First-principles data

| formula | space group | theory | DOS(E$_F$) [per eV per atom] |
|---|---|---|---|
| Ta3GaB2 | P63/mmc | r2SCAN | 0.26 |
| full-Heusler Ni$_2$HfSn | Fm-3m | r2SCAN | 0.47 |
| YNi$_3$Ga$_2$ | P6/mmm | r2SCAN | 0.47 |
| CrRh$_3$Ga$_2$ | P-3m1 | r2SCAN | 0.59 |
| Mg$_3$InSe$_4$ | P-43m | r2SCAN+rVV10 | 0.29 |
| LaNb2Ni9 | R-3m | r2SCAN | 0.71 |
| ordered Zr$_{0.5}$Ti$_{0.5}$Co | Cmcm | r2SCAN | 0.54 |
| La$_2$YScP$_4$ | P2/m | r2SCAN | 0.068 |
| Fe$_2$Co$_5$Pt$_5$ | C2/m | r2SCAN | 0.65 |
| NiPd$_2$Sn$_4$ | R-3m | r2SCAN | 0.34 |
| SrZn$_2$F$_7$ | Cmmm | r2SCAN | 0.37 |
| Zr$_4$MnNiAs$_2$ | Pm | r2SCAN | 0.50 |
| Ta$_6$VW$_5$ | Immm | r2SCAN | 0.66 |
| Y$_2$Pd$_4$Au$_3$ | C2/m | r2SCAN | 0.34 |
| Zr$_6$ZnIn$_5$ | Cmmm | r2SCAN | 0.66 |
| AgAl6 | R-3 | r2SCAN | 0.34 |
| Sc$_4$GeAs$_3$ | Pm-3m | r2SCAN | 0.26 |
| Nb$_3$Fe$_8$Zn | R3m | r2SCAN | 0.82 |
| KAu$_4$In$_6$ | P-6m2 | r2SCAN | 0.31 |
| La2Pd4AgSi3 | P-4m2 | r2SCAN | 0.52 |
| Mg$_2$Rh$_{12}$P$_7$ | P-6 | r2SCAN | 0.39 |
| SrCu$_4$Si$_2$ | Cmmm | r2SCAN | 0.35 |
| SrMgAl$_2$Sn | Imm2 | r2SCAN | 0.29 |
| BaCuAuGe$_2$ | I-4m2 | r2SCAN | 0.35 |
| ScCoSn$_2$ | Cmcm | r2SCAN | 0.39 |
| Pd$_4$Cu$_3$In | P4/mmm | r2SCAN | 0.24 |
| Ni$_2$IrAu | P4/mmm | r2SCAN | 0.92 |
| La$_4$MgPt | F-43m | r2SCAN | 0.98 |
| Y$_6$C$_2$S | C2/m | r2SCAN | 0.54 |
| CuMg$_3$O$_4$ | Pm-3m | r2SCAN | 0.15 |
| tetragonal SrIrAlSi2 | I-4m2, no. 119 | r2SCAN | 0.28 |
| Ho3Rh3Ga8 | Immm | r2SCAN | 0.51 |